r2SCAN meta-GGA run on Ni2PtZn in I4/mmm finished: average interband ε₂ between 800 and 2500 nm = 46